Calculated properties

Task: estimate the r²SCAN+rVV10 result for Cs2KBiCl6 (space group P21/c).
Answer: number of electrons in occupied 6p states per Bi atom 1.8, number of electrons in occupied 3p states per Cl atom 5.6 and centroid of the occupied Cl 3p PDOS (E_VBM = 0) -1.35 eV

Q: What does r2SCAN meta-GGA give for orthorhombic Sm3GaO6 (space group Cmc21, No. 36)?
A: The number of electrons in occupied 5d states per Sm atom is 1.2, the centroid of the occupied Sm 5d PDOS (E_VBM = 0) is -2.15 eV, the number of electrons in occupied 4s states per Ga atom is 0.6, the centroid of the occupied Ga 4s PDOS (E_VBM = 0) is -5.36 eV, the number of electrons in occupied 4p states per Ga atom is 0.8 and the centroid of the occupied Ga 4p PDOS (E_VBM = 0) is -2.89 eV.

Q: What does r²SCAN+rVV10 give for Sr2LaAgTe4 (space group P2/m)?
A: The number of electrons in occupied 4d states per Ag atom is 10, the centroid of the occupied Ag 4d PDOS (E_VBM = 0) is -3.20 eV, the number of electrons in occupied 5d states per La atom is 1.8, the number of electrons in occupied 4f states per La atom is 0.2, the centroid of the occupied La 4f PDOS (E_VBM = 0) is -1.38 eV and the number of electrons in occupied 5s states per Te atom is 1.8.

Task: estimate the r²SCAN+rVV10 result for hexagonal PI3 (space group P63, No. 173).
Answer: number of electrons in occupied 3p states per P atom 3.0, number of electrons in occupied 5p states per I atom 5.1 and centroid of the occupied I 5p PDOS (E_VBM = 0) -1.63 eV

Task: estimate the r2SCAN meta-GGA result for orthorhombic BaMg2Zn (space group Cmcm, No. 63).
Answer: number of electrons in occupied 5p states per Ba atom 6.0, occupied Ba 5p band center relative to the Fermi level -14.15 eV, number of electrons in occupied 3d states per Zn atom 10 and occupied Zn 3d band center relative to the Fermi level -7.35 eV

Task: estimate the r2SCAN meta-GGA result for CoIr (space group P-6m2).
Answer: number of electrons in occupied 3d states per Co atom 7.6, occupied Co 3d band center relative to the Fermi level -2.74 eV, number of electrons in occupied 5d states per Ir atom 8.0 and occupied Ir 5d band center relative to the Fermi level -3.61 eV

Task: estimate the r²SCAN+rVV10 result for tetragonal Ca2YbSbBr3 (space group P4/mmm, No. 123).
Answer: number of electrons in occupied 5p states per Sb atom 4.7, centroid of the occupied Sb 5p PDOS (E_VBM = 0) -2.55 eV, number of electrons in occupied 4p states per Br atom 5.6 and centroid of the occupied Br 4p PDOS (E_VBM = 0) -5.41 eV

Q: What does r2SCAN meta-GGA give for monoclinic MgGa2S4 (space group C2/c, No. 15)?
A: The number of electrons in occupied 4s states per Ga atom is 0.9, the centroid of the occupied Ga 4s PDOS (E_VBM = 0) is -7.59 eV, the number of electrons in occupied 4p states per Ga atom is 1.6, the number of electrons in occupied 3p states per S atom is 4.8 and the centroid of the occupied S 3p PDOS (E_VBM = 0) is -2.33 eV.

Q: What does r²SCAN+rVV10 give for monoclinic Pb3Ga2I8 (space group C2/m, No. 12)?
A: The number of electrons in occupied 6s states per Pb atom is 2.0, the centroid of the occupied Pb 6s PDOS (E_VBM = 0) is -7.17 eV, the number of electrons in occupied 6p states per Pb atom is 1.6, the number of electrons in occupied 4s states per Ga atom is 2.0, the centroid of the occupied Ga 4s PDOS (E_VBM = 0) is -3.52 eV and the number of electrons in occupied 4p states per Ga atom is 1.0.

Task: estimate the r²SCAN+rVV10 result for triclinic C12H12Cl2N2O4S (space group P-1, No. 2).
Answer: number of electrons in occupied 2p states per N atom 4.0, centroid of the occupied N 2p PDOS (E_VBM = 0) -7.35 eV, number of electrons in occupied 3p states per S atom 1.2, centroid of the occupied S 3p PDOS (E_VBM = 0) -5.71 eV, number of electrons in occupied 3p states per Cl atom 5.0 and centroid of the occupied Cl 3p PDOS (E_VBM = 0) -3.17 eV

Task: estimate the r2SCAN meta-GGA result for orthorhombic Ca5Ga9 (space group Cmcm, No. 63).
Answer: number of electrons in occupied 4s states per Ga atom 1.2, occupied Ga 4s band center relative to the Fermi level -6.64 eV, number of electrons in occupied 4p states per Ga atom 2.6 and occupied Ga 4p band center relative to the Fermi level -2.80 eV

Task: estimate the r²SCAN+rVV10 result for GdPuBr6 (space group C2).
Answer: number of electrons in occupied 4p states per Br atom 5.3 and centroid of the occupied Br 4p PDOS (E_VBM = 0) -2.77 eV

Q: What does r2SCAN meta-GGA give for Ga2Al2GeO8 (space group C2/m)?
A: The number of electrons in occupied 4s states per Ge atom is 0.6, the centroid of the occupied Ge 4s PDOS (E_VBM = 0) is -7.73 eV, the number of electrons in occupied 4p states per Ge atom is 1.0, the centroid of the occupied Ge 4p PDOS (E_VBM = 0) is -4.52 eV, the number of electrons in occupied 2p states per O atom is 5.1 and the centroid of the occupied O 2p PDOS (E_VBM = 0) is -2.68 eV.

Task: estimate the r²SCAN+rVV10 result for triclinic BiClF8 (space group P-1, No. 2).
Answer: number of electrons in occupied 6s states per Bi atom 0.9, centroid of the occupied Bi 6s PDOS (E_VBM = 0) -8.22 eV, number of electrons in occupied 6p states per Bi atom 0.8, centroid of the occupied Bi 6p PDOS (E_VBM = 0) -3.60 eV, number of electrons in occupied 3p states per Cl atom 3.4 and centroid of the occupied Cl 3p PDOS (E_VBM = 0) -4.46 eV

Q: What does r2SCAN meta-GGA give for monoclinic Sc4FeBi (space group C2/c, No. 15)?
A: The number of electrons in occupied 3d states per Sc atom is 1.9, the occupied Sc 3d band center relative to the Fermi level is -1.43 eV, the number of electrons in occupied 3d states per Fe atom is 6.9, the occupied Fe 3d band center relative to the Fermi level is -2.19 eV, the number of electrons in occupied 6s states per Bi atom is 1.7 and the occupied Bi 6s band center relative to the Fermi level is -11.53 eV.

Task: estimate the r2SCAN meta-GGA result for tetragonal MgHf2MnIr2Al2 (space group P-4m2, No. 115).
Answer: number of electrons in occupied 3p states per Al atom 2.7 and occupied Al 3p band center relative to the Fermi level -3.62 eV